Simulation summary

CuZnSn3P5 [P1, no. 1] by hybrid DFT (HSE06) => computed direct gap Eg^dir 1.06 eV, computed SOC-corrected band gap 1.05 eV
CaYRu4Si4 [P4/mmm, no. 123] by linear response in PBEsol => total EPC strength 0.33
AcFe2Si2 [I4/mmm] by DFT (r2SCAN) => magnetization M 0.0 μB per atom
Lu2ScNiC4 [Immm, no. 71] by DFT (r2SCAN) => E_form -0.5 eV per atom
tetragonal GeP by phonons alone in PBEsol, at 300 K => electron mean free path at room temperature 20.2 nm
Zr3MoN4 [P-6m2, no. 187] by SevenNet-0 (machine-learned potential) => Voigt–Reuss–Hill shear modulus 78.59 GPa, VRH-averaged elastic modulus E 212.6 GPa, single-crystal elastic constant C11 321.2 GPa, single-crystal elastic constant C12 179.8 GPa, single-crystal elastic constant C13 188.1 GPa, single-crystal elastic constant C33 432.7 GPa
U3Sb2As3 [P21/m, no. 11] by the free ion's multiplets => effective magnetic moment of the free f ion at room temperature 3.7 μB
TiRu3Ta2 [P-3m1] by MACE-MPA-0 (machine-learned potential) (remark: without LO-TO splitting) => highest-frequency Γ mode without LO–TO splitting 210 1/cm
NaTl2CuCl5 [C2/c, no. 15] by DFT (r2SCAN) => magnetization M 0.1 μB per atom
GaP, under an applied pressure of 0.5 GPa by RPBE => conduction-band effective mass 0.10 mₑ [experiment: GaP (F-43m): electron mass 0.25 m_e (n-type, cyclotron mass, B along [100], pulsed-field cyclotron resonance)]
B3 AlP, +0.8% isotropic strain within the (110) plane by DFT (LDA) (remark: without LO-TO splitting) => highest-frequency Γ mode without LO–TO splitting 440 1/cm [experiment: unstrained AlP (zincblende, F-43m): zone-centre TO phonon 440 cm⁻¹]
B2 AlPt [Pm-3m, no. 221] by DFT-PBEsol => E_form -0.9 eV per atom [experiment: AlPt (P213): formation enthalpy -47.95 kcal/mol (298 K)]